First-principles data

Within DFT-r2SCAN, SmAg2Si2 (I4/mmm) is found to have a phonon cutoff energy of 58 meV.

TiGeSb (P4/nmm, #129) was studied in PBEsol+SOC, where its phonon cutoff energy equals 34 meV.

Er5Si3 (P6_3/mcm, #193) was studied in DFT-r2SCAN, where its phonon cutoff energy equals 37 meV.

Within PBEsol+SOC, ScAu3 (Pmmn, #59) is found to have a phonon cutoff energy of 28 meV.